Calculated properties

monoclinic K2 Pa1 Te4 Ti1 (space group No. 10) was studied in r²SCAN+rVV10, where its unit cell volume equals 263.2 Å³, its number of atoms in the cell equals 8 and its volume per atom equals 32.90 Å³.
Within DFT-r2SCAN, rhombohedral Co1 Ir3 Ni2 S8 (space group No. 166) is found to have a unit cell volume (hexagonal axes) of 681.2 Å³, a number of atoms in the cell of 42 and a volume per atom of 16.22 Å³.
Within DFT-r2SCAN, Pb3HfNb2O9 (space group Cmmm) is found to have a unit cell volume of 407.3 Å³ and a number of formula units Z of 2.
triclinic As2 Fr1 Se4 (space group No. 2) was studied in r²SCAN+rVV10, where its unit cell volume equals 417.1 Å³ and its number of formula units Z equals 2.
Within DFT-r2SCAN, tetragonal Cu1 Mo1 Nb2 (space group No. 123) is found to have a unit cell volume (4 atoms) of 63.52 Å³ and a volume per atom of 15.88 Å³.
Within PET-OMat-S (machine-learned potential), monoclinic TiGe2 (titanium digermanide) (space group No. 11) is found to have a unit cell volume (6 atoms) of 98.35 Å³.
rhombohedral Cl6 Ni1 Ra1 (space group No. 166) was studied in r²SCAN+rVV10, where its unit cell volume (hexagonal axes) equals 583.3 Å³ and its number of atoms in the cell equals 24.
orthorhombic Nb2O5 (niobium pentoxide) (space group No. 59) was studied in r²SCAN+D3(BJ), where its unit cell volume (Z = 2) equals 195.1 Å³.
Within SOGGA, trigonal Cu2 La1 P2 Sr1 (space group No. 164) is found to have a unit cell volume of 117.1 Å³ and a number of formula units Z of 1.
Within r²SCAN+rVV10, rhombohedral Ca2 O8 Pb3 (space group No. 166) is found to have a unit cell volume (hexagonal axes) of 591.2 Å³, a number of formula units Z of 3 and a volume per atom of 15.16 Å³.
orthorhombic O6 Pb1 Sc2 Ti1 (space group No. 31) was studied in DFT-PBE, where its unit cell volume equals 246.6 Å³, its number of atoms in the cell equals 20 and its volume per atom equals 12.33 Å³.
tetragonal Co1 F6 Ra2 (space group No. 139) was studied in r²SCAN+U, where its unit cell volume equals 288.5 Å³ and its number of formula units Z equals 2.
orthorhombic B1 Ga1 P1 Sb1 (space group No. 24) was studied in DFT-r2SCAN, where its unit cell volume equals 302.8 Å³, its number of formula units Z equals 4 and its volume per atom equals 18.93 Å³.
Within DFT-r2SCAN, tetragonal Ti8 W7 (space group No. 136) is found to have a unit cell volume (30 atoms) of 487.2 Å³.
Within DFT-HSE06, rhombohedral NaBiTi2O6 (sodium bismuth titanate) (space group No. 146) is found to have a unit cell volume (hexagonal axes) of 351.3 Å³ and a number of atoms in the cell of 30.
Within r²SCAN+rVV10, monoclinic Br6 Hg1 Ir1 (space group No. 12) is found to have a unit cell volume of 457.8 Å³, a number of atoms in the cell of 16 and a volume per atom of 28.61 Å³.
Within DFT-r2SCAN, KCuHfSeS2 (space group Cmcm) is found to have a unit cell volume of 543.8 Å³, a number of atoms in the cell of 24 and a volume per atom of 22.66 Å³.
Within DFT-r2SCAN, TlAlGeS3 (space group P21/m) is found to have a unit cell volume (12 atoms) of 274.4 Å³ and a volume per atom of 22.87 Å³.
Within DFT-PBEsol, monoclinic Lu1 O7 Sc1 Ti2 (space group No. 5) is found to have a unit cell volume of 296.5 Å³ and a number of formula units Z of 2.
Sc4IrIn3 (space group P4/mmm) was studied in r²SCAN+rVV10, where its unit cell volume (8 atoms) equals 163.2 Å³.
B2 FeCo (space group Pm-3m) was studied in DFT-r2SCAN, where its unit cell volume equals 22.83 Å³ and its number of atoms in the cell equals 2.
orthorhombic Ge2 Y1 (space group No. 65) was studied in DFT-r2SCAN, where its unit cell volume equals 257.9 Å³ and its number of atoms in the cell equals 12.
Within MS0, Si3MoRu2 (space group P4/mmm) is found to have a unit cell volume of 76.64 Å³ and a number of atoms in the cell of 6.
Within DFT-PBE, Al3P2As (space group I-4m2) is found to have a unit cell volume (Z = 2) of 261.3 Å³ and a volume per atom of 21.77 Å³.
Within DFT-r2SCAN, tetragonal Ag1 Sc1 Te2 (space group No. 122) is found to have a unit cell volume (Z = 4) of 544.8 Å³.
trigonal Br2 Ca6 Cl1 P3 (space group No. 157) was studied in vdW-DF2, where its unit cell volume (12 atoms) equals 373.8 Å³.
B2 titanium aluminide (space group No. 221) was studied in SCAN, where its unit cell volume (Z = 1) equals 31.75 Å³.
tetragonal Ca3 O7 V2 (space group No. 139) was studied in PET-OMat-S (machine-learned potential), where its unit cell volume equals 290.5 Å³, its number of formula units Z equals 2 and its volume per atom equals 12.10 Å³.
Within DFT-PBE, Mn2Cu3Ni3 (space group P-4m2) is found to have a unit cell volume (8 atoms) of 95.56 Å³.
orthorhombic Hf1 Nb2 Si4 Zr1 (space group No. 47) was studied in PET-MAD-S 1.6 (machine-learned potential), where its unit cell volume (8 atoms) equals 135.2 Å³.
monoclinic Ga1 N2 Sc1 (space group No. 12) was studied in DFT-PBE, where its unit cell volume equals 173.0 Å³, its number of atoms in the cell equals 16 and its volume per atom equals 10.81 Å³.
orthorhombic LaAlO3 (lanthanum aluminate) (space group No. 74) was studied in DFT-r2SCAN, where its unit cell volume equals 217.6 Å³ and its number of formula units Z equals 4.